Calculations on the (100) surface of RhCo2Pt in I-4m2 (5.5 Å film) with HSE (remark: doubtful) yield a spin polarisation near the Fermi level of -26.46 %.
Calculations on trigonal Pt$_{3}$WTi$_{2}$ in P3m1 (at 3 GPa) with r2SCAN-L yield a spin polarisation near the Fermi level of 0.71 % and a largest spin moment on one atom of 0.453 μB.
Calculations on La2Co5NiCu4 in Cmmm with HSE yield a spin polarisation near the Fermi level of 11.23 % and a largest spin moment on one atom of 1.897 μB.
Calculations on PbCrF6 in R-3m with r²SCAN yield a spin polarisation near the Fermi level of 100 % and a largest spin moment on one atom of 1.793 μB.
With HSE, we obtain for an As-on-In substitution (As$_{In}$) in Ni3Sn-type InNi$_{3}$ (1 in every 6 substituted) a spin polarisation near the Fermi level of -27.95 % and a largest spin moment on one atom of 0.629 μB.
With BEEF-vdW, we obtain for the (110) surface plane of cubic GaCu$_{2}$Mn in Fm$\bar{3}$m (film thickness 6.2 Å) (remark: doubtful) a spin polarisation near the Fermi level of -27.75 %.
Calculations on the (101) surface plane of tetragonal Al$_{5}$CuCo$_{2}$Ru$_{2}$ in P4/mmm (film thickness 11.6 Å) with GGA-PBEsol (remark: doubtful) yield a spin polarisation near the Fermi level of -17.52 %.
Calculations on tetragonal NbTiY$_{2}$Si$_{2}$ in P$\bar{4}$m2 with r2SCAN+D3(BJ)-ATM yield a spin polarisation near the Fermi level of 40.28 % and a largest spin moment on one atom of 0.188 μB.
With GGA-PBEsol, we obtain for hexagonal NiTmGe in P6$_{3}$/mmc a spin polarisation near the Fermi level of -78.36 % and a largest spin moment on one atom of 1.423 μB.
With HSE, we obtain for the (100) surface plane of tetragonal Au$_{3}$Mn in I4/mmm (film thickness 8.0 Å) a spin polarisation near the Fermi level of -32.44 % and a largest spin moment on one atom of 4.637 μB.